Calculated properties

At the r²SCAN level, Ti9Mo3Si4B2 [P-62m] shows a unit cell volume of 258.3 Å³ and a number of formula units Z of 1.
At the r2SCAN+rVV10 level, K2Pt3Sb3 [P63/mcm] shows a cell volume of 510.4 Å³ and a number of formula units Z of 2.
According to MACE-MPA-0 (machine-learned potential), MgBeCd4Zn2Te8 [Cm] has a conventional cell volume (Z = 2) of 1051 Å³.
At the SevenNet-0 (machine-learned potential) level, CaLaZnNbO6 [P1] shows a volume of the unit cell of 129.1 Å³ and a number of formula units Z of 1.
At the r2SCAN+D3(BJ)-ATM level, monoclinic benzene (C6H6) shows a unit-cell volume of 223.3 Å³ and a number of atoms in the cell of 24.
According to r²SCAN, AgAl4 [R-3m] has a cell volume V (hexagonal axes, Z = 3) of 242.6 Å³.
According to r2SCAN+rVV10, K2Ag2HfS4 [C222] has a cell volume V (18 atoms) of 462.8 Å³.
At the HSE level, AgCu2Bi4 [R-3m] shows a volume of the unit cell (hexagonal axes, Z = 3) of 518.6 Å³ and a volume per atom of 24.70 Å³.
At the GGA-PBEsol level, K2CaMn2Te4 [Cm] shows a cell volume V (18 atoms) of 564.7 Å³ and a volume per atom of 31.37 Å³.
According to r2SCAN+D3(BJ)+SOC, HfTa5Sn2 [P-4m2] has a volume of the conventional unit cell of 149.6 Å³, a number of formula units Z of 1 and a volume per atom of 18.70 Å³.
According to r2SCAN+rVV10, K2SiSeS2 [C2/m] has a unit-cell volume (Z = 4) of 661.7 Å³ and a volume per atom of 27.57 Å³.
At the SevenNet-l3i5 (machine-learned potential) level, Ti3Cu4 [I4/mmm] shows a unit cell volume of 195.7 Å³ and a number of atoms in the cell of 14.